Calculated properties

Within r²SCAN, copper iron nitride (CuFe5N4) (P-4m2) is found to have a unit cell volume of 555.5 Å³ and a number of formula units Z of 5.

Within BLYP, strontium niobium sulfide (SrNb2S6) (P-31m) is found to have a volume of the unit cell (Z = 1) of 239.9 Å³.

Within GGA-PBEsol, chromium aluminum fluoride (CrAlF6) (Fm-3m) is found to have a unit-cell volume of 405.6 Å³, a number of formula units Z of 4 and a volume per atom of 12.68 Å³.

the Cr-Rh compound CrRh2 (P63/mmc) was studied in r²SCAN, where its unit cell volume equals 78.07 Å³ and its number of formula units Z equals 2.

Within HSE, L12 Pt3Cu (Pm-3m) is found to have a unit cell volume (Z = 1) of 57.48 Å³ and a volume per atom of 14.37 Å³.

Within r2SCAN+U, cesium lead manganese fluoride (Cs2PbMnF6) (P63/mmc) is found to have a unit-cell volume (Z = 4) of 803.2 Å³ and a volume per atom of 20.08 Å³.

Within r2SCAN+rVV10, NH4HgCl2 (Cm) is found to have a volume of the conventional unit cell of 277.8 Å³ and a number of formula units Z of 2.

strontium hafnium zirconium oxide (Sr2HfZrO6) (Pmm2) was studied in MACE-MPA-0 (machine-learned potential), where its unit-cell volume (10 atoms) equals 145.7 Å³ and its volume per atom equals 14.57 Å³.

the K-Ba compound K3Ba (Fm-3m) was studied in PET-OMAD-S (machine-learned potential), where its conventional cell volume (Z = 4) equals 1120 Å³.

Within PET-OMat-S (machine-learned potential), hafnium niobium silver germanide (HfNb3Ag4Ge8) (I4mm) is found to have a volume of the unit cell (32 atoms) of 557.8 Å³ and a volume per atom of 17.43 Å³.

Within r²SCAN, potassium europium tungsten oxide (KEuW2O6) (Fm-3m) is found to have a unit cell volume of 492.4 Å³ and a number of formula units Z of 4.

Within r²SCAN, Ca5As5P3 (Cm) is found to have a volume of the conventional unit cell (26 atoms) of 628.9 Å³.

Within PET-MAD-S 1.6 (machine-learned potential), the Mg-Ga compound Mg2Ga (P63/mmc) is found to have a cell volume (Z = 2) of 121.9 Å³.

Within PET-OMat-S (machine-learned potential), SrZnPF (P4/nmm) is found to have a volume of the conventional unit cell (Z = 2) of 149.0 Å³.

Al6AsP2Sb3 (C2/m) was studied in r²SCAN, where its volume of the conventional unit cell (Z = 2) equals 478.9 Å³ and its volume per atom equals 19.95 Å³.

Cu3Ti-type Cu3Sn was studied in LDA, where its unit cell volume equals 107.7 Å³, its number of formula units Z equals 2 and its volume per atom equals 13.47 Å³.

CsTlNaYCl6 (F-43m) was studied in LDA, where its unit cell volume equals 1096 Å³ and its number of formula units Z equals 4.

Within GGA-PBEsol, the Ca-Au compound Ca5Au2 (C2/c) is found to have a cell volume (28 atoms) of 854.2 Å³.

Within r²SCAN, YRu2BP (Cmcm) is found to have a cell volume V of 299.6 Å³ and a number of formula units Z of 4.

Within r²SCAN, hexagonal Al4SiC4 is found to have a cell volume V of 201.6 Å³ and a number of formula units Z of 2.

Within SevenNet-l3i5 (machine-learned potential), Sr2YScAu4Zn4 (C2/m) is found to have a unit cell volume of 549.8 Å³ and a number of atoms in the cell of 24.

I-Cu2WS4 (I-42m) was studied in optB88-vdW, where its unit cell volume equals 301.9 Å³ and its number of atoms in the cell equals 14.

Within SevenNet-0 (machine-learned potential), the Nb-Mo-Al compound NbMoAl10 (R-3) is found to have a unit-cell volume (hexagonal axes, Z = 3) of 569.4 Å³.

Heusler TaRu2Al (Fm-3m) was studied in PET-OMat-S (machine-learned potential), where its cell volume V (Z = 4) equals 236.5 Å³.